Task: estimate the r2SCAN result for Rh4La2Sb3Te (space group P-4m2, #115).
Answer: mean atoms-in-molecules (AIM) charge on La 1.60 e, mean atoms-in-molecules (AIM) charge on Rh -0.76 e, mean atoms-in-molecules (AIM) charge on Sb -0.01 e and mean atoms-in-molecules (AIM) charge on Te -0.11 e

Task: estimate the r2SCAN result for Al2K2Sb2O7 (space group P-3m1, #164).
Answer: mean atoms-in-molecules (AIM) charge on K 0.87 e, mean atoms-in-molecules (AIM) charge on Al 2.57 e, mean atoms-in-molecules (AIM) charge on Sb 1.84 e and mean atoms-in-molecules (AIM) charge on O -1.51 e

Task: estimate the r²SCAN+U result for LaCrMoO6 (space group P-31c).
Answer: mean atoms-in-molecules (AIM) charge on La 2.31 e, mean atoms-in-molecules (AIM) charge on Cr 1.89 e, mean atoms-in-molecules (AIM) charge on Mo 2.92 e and mean atoms-in-molecules (AIM) charge on O -1.19 e

Task: estimate the r²SCAN+rVV10 result for Bi2SrSe4 (space group R-3m, #166).
Answer: mean atoms-in-molecules (AIM) charge on Sr 1.47 e, mean atoms-in-molecules (AIM) charge on Bi 1.14 e and mean atoms-in-molecules (AIM) charge on Se -0.94 e

Task: estimate the r²SCAN+rVV10 result for AuSeO3 (space group P-1, #2).
Answer: mean atoms-in-molecules (AIM) charge on Au 0.89 e, mean atoms-in-molecules (AIM) charge on Se 2.09 e and mean atoms-in-molecules (AIM) charge on O -0.99 e

Q: What does r2SCAN give for InNi2Ti2 (space group P4/mbm, #127)?
A: The mean atoms-in-molecules (AIM) charge on Ti is 1.37 e, the mean atoms-in-molecules (AIM) charge on Ni is -1.21 e and the mean atoms-in-molecules (AIM) charge on In is -0.31 e.

Q: What does r2SCAN give for CrNi2Pt (space group I-4m2)?
A: The mean atoms-in-molecules (AIM) charge on Cr is 1.01 e, the mean atoms-in-molecules (AIM) charge on Ni is -0.02 e and the mean atoms-in-molecules (AIM) charge on Pt is -0.97 e.

Q: What does r2SCAN give for LaAu2GaSi (space group P4/nmm)?
A: The mean atoms-in-molecules (AIM) charge on La is 1.64 e, the mean atoms-in-molecules (AIM) charge on Au is -1.15 e, the mean atoms-in-molecules (AIM) charge on Ga is 0.33 e and the mean atoms-in-molecules (AIM) charge on Si is 0.33 e.